## Zr2SeI2 (space group P-3m1, no. 164)
the learned potential PET-MAD, at its own relaxed structure and not DFT's results
V_0 (MLIP-relaxed structure): 28.52 A^3/atom
MLFF-predicted E_form after MLFF relaxation: -1.148 eV/atom
formation energy with respect to competing phases, with relaxations and energies from the same ML interatomic potential: 104 meV/atom

## HfTe (space group P4/nmm, no. 129)
the learned potential PET-MAD, at its own relaxed structure and not DFT's results
V_0 (MLIP-relaxed structure): 25.92 A^3/atom
MLFF-predicted E_form after MLFF relaxation: -0.854 eV/atom
formation energy with respect to competing phases, with relaxations and energies from the same ML interatomic potential: -40 meV/atom

## Ca2AlSiH2 (space group R3m, no. 160)
the learned potential PET-MAD, at its own relaxed structure and not DFT's results
V_0 (MLIP-relaxed structure): 18.58 A^3/atom
MLFF-predicted E_form after MLFF relaxation: -0.486 eV/atom
formation energy with respect to competing phases, with relaxations and energies from the same ML interatomic potential: 76 meV/atom

## SnGeAsP (space group P4/nmm, no. 129)
the learned potential PET-MAD, at its own relaxed structure and not DFT's results
V_0 (MLIP-relaxed structure): 21.15 A^3/atom
MLFF-predicted E_form after MLFF relaxation: 0.084 eV/atom
formation energy with respect to competing phases, with relaxations and energies from the same ML interatomic potential: 127 meV/atom

## Cs2Os3Ge3 (space group P-6m2, no. 187)
the learned potential PET-MAD, at its own relaxed structure and not DFT's results
V_0 (MLIP-relaxed structure): 26.97 A^3/atom
MLFF-predicted E_form after MLFF relaxation: 0.021 eV/atom
formation energy with respect to competing phases, with relaxations and energies from the same ML interatomic potential: 197 meV/atom

## Ba4CoO5 (space group P4/nmm, no. 129)
the learned potential PET-OMATPES, at its own relaxed structure and not DFT's results
V_0 (MLIP-relaxed structure): 18.76 A^3/atom
MLFF-predicted E_form after MLFF relaxation: -2.488 eV/atom
formation energy with respect to competing phases, with relaxations and energies from the same ML interatomic potential: 36 meV/atom

## CuSi2P2 (space group I41/amd, no. 141)
the learned potential PET-MAD, at its own relaxed structure and not DFT's results
V_0 (MLIP-relaxed structure): 18.15 A^3/atom
MLFF-predicted E_form after MLFF relaxation: -0.147 eV/atom
formation energy with respect to competing phases, with relaxations and energies from the same ML interatomic potential: 77 meV/atom

## CaAlSi (space group C2/m, no. 12)
the learned potential PET-MAD, at its own relaxed structure and not DFT's results
V_0 (MLIP-relaxed structure): 23.79 A^3/atom
MLFF-predicted E_form after MLFF relaxation: -0.381 eV/atom
formation energy with respect to competing phases, with relaxations and energies from the same ML interatomic potential: 68 meV/atom

## CuMoO4 (space group P-1)
the learned potential PET-MAD, at its own relaxed structure and not DFT's results
V_0 (MLIP-relaxed structure): 16.09 A^3/atom
MLFF-predicted E_form after MLFF relaxation: -1.560 eV/atom
formation energy with respect to competing phases, with relaxations and energies from the same ML interatomic potential: 51 meV/atom

## Ca3Cr2O6 (space group C2/m, no. 12)
the learned potential PET-OMATPES, at its own relaxed structure and not DFT's results
V_0 (MLIP-relaxed structure): 12.30 A^3/atom
MLFF-predicted E_form after MLFF relaxation: -2.821 eV/atom
formation energy with respect to competing phases, with relaxations and energies from the same ML interatomic potential: 70 meV/atom

## CsNaCuS3 (space group P-62m, no. 189)
the learned potential PET-MAD, at its own relaxed structure and not DFT's results
V_0 (MLIP-relaxed structure): 27.94 A^3/atom
MLFF-predicted E_form after MLFF relaxation: -0.663 eV/atom
formation energy with respect to competing phases, with relaxations and energies from the same ML interatomic potential: 189 meV/atom